Computed values

crystal; symmetry; case; method; result
NaPb2NpTe4; P2/m, No. 10; -; r2SCAN+rVV10; energy offset ΔE to the next same-spin valence band 0.16 eV
In6As2PSb3; C2/m, No. 12; -; r²SCAN; volume per atom 25 A^3/atom
double perovskite La2CoPtO6; -; neutral O vacancy (V_O) (site 2 of 3), 40-atom cell; r²SCAN; displacement d_max of the most displaced host atom 0.308 Å
Sc4NiIr3; I4/mmm, No. 139; -; r²SCAN; "G 65 GPa; Young modulus 173 GPa"